Within r2SCAN, α-SrCN2 in Pnma is found to have a unit-cell volume of 266.7 Å³ and a number of atoms in the cell of 16. Within r2SCAN, Ta<sub>2</sub>VC<sub>3</sub> in P-3m1 is found to have a unit cell volume (Z = 1) of 62.94 Å³. Cu2NiSiSe2Te2 in C2 was studied in r²SCAN+rVV10, where its cell volume equals 354.4 Å³ and its number of atoms in the cell equals 16. CaPb2Te3 in Immm was studied in LDA, where its unit-cell volume (Z = 2) equals 380.0 Å³ and its volume per atom equals 31.67 Å³.